Simulation summary

* BaMo2O7 (P-1): r2SCAN meta-GGA cell volume (20 atoms) 296.0 Å³
* L12 Ni3Ge: GGA-PBEsol cell volume 43.80 Å³, number of atoms in the cell 4, volume per atom 10.95 Å³
* KNaBe2N2 (Aea2, #41): r2SCAN meta-GGA cell volume 316.6 Å³, number of formula units Z 4
* RbAgZrS3 (Cmcm, #63): r2SCAN+rVV10 cell volume (24 atoms) 566.2 Å³
* CuP2 (P21/c): r2SCAN meta-GGA cell volume 191.7 Å³, number of formula units Z 4, volume per atom 15.98 Å³
* InGaCdO4 (R3m, #160): MACE-MPA-0+D3(BJ) (machine-learned potential) cell volume (hexagonal axes, 21 atoms) 274.1 Å³
* antifluorite Li2S: GGA-PBEsol cell volume (Z = 4) 180.8 Å³
* SrNiCuAl (R3m, #160): rVV10 cell volume (hexagonal axes) 248.7 Å³, number of atoms in the cell 12
* Ba2Al2SnGeN6 (P21, #4): HSE06 hybrid DFT cell volume 349.4 Å³, number of formula units Z 2
* HfTiRuFe (P4mm, #99): r2SCAN meta-GGA cell volume 59.34 Å³, number of formula units Z 1
* Y2Ag6O2Br7Cl (P4mm, #99): r2SCAN meta-GGA cell volume 409.9 Å³, number of formula units Z 1, volume per atom 22.77 Å³
* ZrSi3O8 (C222, #21): MACE-MPA-0 (machine-learned potential) cell volume 245.4 Å³, number of formula units Z 2, volume per atom 10.23 Å³
* BaAuInO4 (P-4, #81): r2SCAN meta-GGA cell volume 446.9 Å³, number of formula units Z 4
* GeSbTe3 (R-3): r2SCAN+D4 cell volume (hexagonal axes, 30 atoms) 992.7 Å³
* Hg6Zn3Cd3Se4Te8 (C2, #5): PET-MAD-S 1.6 (machine-learned potential) cell volume 1507 Å³, number of formula units Z 2
* In4BAs5 (I-4, #82): mBEEF cell volume 494.2 Å³, number of formula units Z 2
* Hf2Zr2VMoNi2 (I4mm, #107): GGA-PBEsol cell volume 266.0 Å³, number of atoms in the cell 16
* Y3SbAs2 (P-3m1, #164): r2SCAN meta-GGA cell volume (Z = 1) 158.0 Å³, volume per atom 26.34 Å³
* K2AcLuSe4 (P2/m): r2SCAN meta-GGA cell volume (8 atoms) 250.8 Å³
* RbC8 (Fddd, #70): r2SCANh cell volume (72 atoms) 949.0 Å³
* SrN6 (Fddd, #70): SCAN+rVV10 cell volume 813.4 Å³, number of formula units Z 8
* InBiGaAlSb4 (I-4, #82): MACE-MPA-0 (machine-learned potential) cell volume 550.7 Å³, number of formula units Z 2, volume per atom 34.42 Å³
* Zr2CSb (R-3m, #166): GGA-PBEsol cell volume (hexagonal axes, 12 atoms) 212.6 Å³
* RhIrCu4 (P4/mmm, #123): BEEF-vdW cell volume (6 atoms) 78.87 Å³, volume per atom 13.14 Å³